First-principles data

compound & space group & system & functional & remark & result \\
\hline
Y4CoCu3 & Pmm2 & - & r²SCAN & - & density of states at the Fermi energy 0.68 per eV per atom \\
Co2 Si3 & P-4c2 & - & GGA-PBEsol & - & V/N 11.8 Å³/atom \\
As1 Ca2 In1 Sb1 & P21/m & - & r²SCAN+rVV10 & - & ħω_p (intraband, unscreened) 4.07 eV; lowest bare plasma energy over all polarisations 0.65 eV; position of the lowest plasmon resonance 13.04 eV; solar absorptivity of the opaque material 49 %; width of the hyperbolic region 0.67 eV \\
H1 N1 Ti1 & F-43m & [001]–[110] shear strain: +4.5% & LDA & without LO-TO splitting & top zone-centre optical mode 1248 cm^-1 \\
Ba5 Hf4 O14 Pd1(100) surface & P4/m & - & r²SCAN+rVV10 & may be polar & surface energy σ 1.81 J/m^2 \\
Se8 Ti3 Zr1 & P-3m1 & - & OFR2 & doubtful: it includes the strain energy of another functional's geometry & alloy formation enthalpy from the P-3m1 parent compounds TiSe2 and ZrSe2 15.42 meV atom⁻¹ \\
Al1 N2 Y1 & P3m1 & - & r²SCAN & - & me* 0.26 m₀ \\
AgGaAl4S8 & P-42m & - & r²SCAN & signs depend on the cell's orientation & optical-phonon contribution to the Pockels tensor element r63 0.30 pm/V; optical-phonon contribution to the Pockels tensor element r41 0.29 pm/V \\